Computed values

HSE06 run on orthorhombic V2Cu (#69) finished: unit cell volume = 151.8 Å³, number of atoms in the cell = 12
CHGNet 0.3.0 (machine-learned potential) run on tetragonal KScTi2O6 (#121) finished: unit cell volume = 225.7 Å³, number of atoms in the cell = 20, volume per atom = 11.28 Å³
revTPSS run on hexagonal Ti4SeS (#187) finished: unit cell volume = 98.91 Å³, number of formula units Z = 1
r2SCAN run on tetragonal Pt12AlSi3 (#123) finished: unit cell volume = 234.4 Å³, number of atoms in the cell = 16, volume per atom = 14.65 Å³